Simulation summary

Q: What does MACE-MPA-0 (machine-learned potential) give for Ba10CaLa [I4/mmm] ((100) biaxial strain, ε = +1%)?
A: The atomic volume is 58.3 A^3/atom.

Q: What does HSEsol give for TiPt2Al [Fm-3m]?
A: The density of electronic states g(E) within roughly 0.2 eV on either side of the Fermi level is 0.591 states/eV per atom and the ⟨vF⟩ is 5.294 10⁵ m/s.

Task: estimate the r2SCAN result for alpha-beryllium sulphate (remark: without LO-TO splitting).
Answer: highest Γ-point phonon frequency 1136 cm⁻¹

Q: What does r2SCAN give for La8C8Cl5 [P21/c]?
A: The 5d-projected electron count per La site in the occupied bands is 1.8, the DOS-weighted average of E − EF over occupied La 5d states is -3.33 eV, the 4f-projected electron count per La site in the occupied bands is 0.2, the DOS-weighted average of E − EF over occupied La 4f states is -2.67 eV, the 2p-projected electron count per C site in the occupied bands is 3.0 and the DOS-weighted average of E − EF over occupied C 2p states is -4.19 eV.

Q: What does r²SCAN+U+rVV10 give for CsCdMnCl6 [C2]?
A: The E above hull is 59 meV atom⁻¹ and the calculated density is 3.01 g/cm^3.

Q: What does LDA give for B3GaP4 [P3m1]?
A: The lowest optical phonon frequency at Γ (imaginary shown as negative) is 93.42 cm⁻¹.

Q: What does HSE06 give for N-site S paired with B-site Be (S_{N}–Be_{B}) in boron nitride [F-43m]?
A: The magnetic moment (q = 0) is 0 μ_B.

Q: What does r2SCAN give for a (1 1 0)-oriented TiSnO4 surface [I41md] (top layer 2 O, then TiSn, from the bulk band edges)?
A: The surface electron affinity is 5.68 eV.

Task: estimate the r2SCAN result for ThSi2-type ytterbium disilicide.
Answer: reflectance trough wavelength 390 nm and reflectivity at the dip 42 %

Task: estimate the r²SCAN with HSE06 band edges result for a Cu monovacancy (V_{Cu}) in wurtz-stannite Cu2CdSiSe4.
Answer: (-1/0) charge transition level above the VBM 0.07 eV and (-1/0) charge transition level below the CBM 1.50 eV

Task: estimate the r2SCAN result for the interface between amorphous Zr0.8Hf0.2O1.22N0.52 and Ge (remark: a learned potential made the glass; this method failed its lab check).
Answer: insulator mass density ρ 6.119 g/cm^3 and optical dielectric constant of the insulator 5.375

Q: What does HSE06 give for As-site Ge (Ge_{As}) in Sr3As4 [Fdd2] (Wyckoff site 16b, x = 0.09, y = 0.5, z = 0.0)?
A: The (0/+1) charge transition level above the VBM is 0.15 eV, the (0/+1) charge transition level below the CBM is 1.00 eV, the (-1/0) charge transition level above the VBM is 0.59 eV and the (-1/0) charge transition level below the CBM is 0.55 eV.

Task: estimate the r2SCAN result for Li3Tl2 [R-3m].
Answer: real permittivity ε′ at 633 nm -0.91 and absorptive part ε2 of the complex permittivity for 633 nm light 20

Task: estimate the r2SCAN result for Pu2Pt2In [P4/mbm].
Answer: 6d-projected electron count per Pu site in the occupied bands 2.3, DOS-weighted average of E − EF over occupied Pu 6d states -3.20 eV, 5f-projected electron count per Pu site in the occupied bands 5.3, DOS-weighted average of E − EF over occupied Pu 5f states -1.05 eV, 5d-projected electron count per Pt site in the occupied bands 8.9 and DOS-weighted average of E − EF over occupied Pt 5d states -3.60 eV

Q: What does r²SCAN+rVV10 give for an AuSn(10-11) [P63/mmc]/CuNbO3(110) [C2/m] junction?
A: The minimum interfacial distance is 2.24 Å.

Task: estimate the r²SCAN+rVV10 result for Y2InSe [R-3m].
Answer: atomic volume 26.3 A^3/atom

Task: estimate the r²SCAN+D3(BJ)-ATM result for a neutral Ba monovacancy (V_{Ba}) in Ba2ZrSnO6 [P4/mmm] (30-atom supercell).
Answer: total spin magnetic moment of the cell 2 μ_B and maximum local spin moment 0.157 μ_B

Task: estimate the r2SCAN result for spinel Lu2CdSe4.
Answer: ε_elec from r2SCAN 6.52

Task: estimate the r2SCAN result for BaMg3Pd2 [Cmcm].
Answer: mean net atomic charge of Ba from Bader analysis 1.07 e, mean net atomic charge of Mg from Bader analysis 1.24 e and mean net atomic charge of Pd from Bader analysis -2.39 e

Task: estimate the r2SCAN result for AgGa8Al2 [P4/mmm].
Answer: width of the hyperbolic frequency range 0.00 eV and mean ε2 over 800–2500 nm (interband only, no Drude term) 95

Q: What does LDA give for K2LiScBr6 [P4/mcc]?
A: The atomic volume is 26.9 A^3/atom.

Task: estimate the r2SCAN result for LaYF6 [P42/m].
Answer: 5d-projected electron count per La site in the occupied bands 0.8, La 5d-band center vs. VBM (occupied states) -1.97 eV, 4f-projected electron count per La site in the occupied bands 0.2, La 4f-band center vs. VBM (occupied states) -1.08 eV, 4d-projected electron count per Y site in the occupied bands 0.9 and Y 4d-band center vs. VBM (occupied states) -1.91 eV

Q: What does r²SCAN+rVV10 give for C11H8Br3O7Re [P-1]?
A: The 5d-projected electron count per Re site in the occupied bands is 5.6, the Re 5d-band center vs. VBM (occupied states) is -2.58 eV, the 1s-projected electron count per H site in the occupied bands is 0.5, the H 1s-band center vs. VBM (occupied states) is -6.13 eV, the 2p-projected electron count per C site in the occupied bands is 2.4 and the C 2p-band center vs. VBM (occupied states) is -5.77 eV.

Task: estimate the r2SCAN result for MnIr3Zn2 [Cmmm].
Answer: density of states at the Fermi energy 0.53 per eV per atom